{"formula": "RbYBeTe3", "sg": "Cmcm", "xc": "r²SCAN+rVV10", "band centre from the valence band top (filled shells, Te 5p) [eV]": -2.03}
{"formula": "CaLaAgSe3", "sg": "Cmcm", "xc": "r²SCAN+rVV10", "band centre from the valence band top (filled shells, Se 4p) [eV]": -2.09}
{"formula": "Y2GeI2", "sg": "R-3m", "xc": "r²SCAN+rVV10", "band centre from the valence band top (filled shells, I 5p) [eV]": -3.50}
{"formula": "KBiCu2S3", "sg": "P-1", "xc": "r2SCAN", "band centre from the valence band top (filled shells, Cu 3d) [eV]": -2.10, "electrons per atom (filled shells, S 3p)": 4.9, "band centre from the valence band top (filled shells, S 3p) [eV]": -3.55}
{"formula": "Y3In3PaSe8", "sg": "R-3m", "xc": "r²SCAN+rVV10", "band centre from the valence band top (filled shells, Pa 5f) [eV]": -1.01, "electrons per atom (filled shells, Se 4p)": 4.6, "band centre from the valence band top (filled shells, Se 4p) [eV]": -3.27}
{"formula": "Cs3TlFe2Cl8", "sg": "C2", "xc": "r²SCAN+U+rVV10", "band centre from the valence band top (filled shells, Fe 3d) [eV]": -3.51, "electrons per atom (filled shells, Cl 3p)": 5.7, "band centre from the valence band top (filled shells, Cl 3p) [eV]": -2.42}
{"formula": "K2Bi2SeS3", "sg": "P1", "xc": "r²SCAN+rVV10", "band centre from the valence band top (filled shells, Se 4p) [eV]": -1.32, "electrons per atom (filled shells, S 3p)": 4.9, "band centre from the valence band top (filled shells, S 3p) [eV]": -1.57}